We ran r²SCAN+rVV10 on C13H8N3O7Re (P-1) and found that its hull distance is 190 meV atom⁻¹, its cohesive energy (E_coh) is 5.50 eV per atom, its density is 2.33 g/cm3 and its formation energy per atom including spin-orbit coupling is -0.463 eV per atom.
When Sr₂Ag(BO₃)₂ (C2/m) is calculated with r2SCAN, the hull distance is 13 meV atom⁻¹, the cohesive energy (E_coh) is 5.76 eV per atom and the density is 4.80 g/cm3.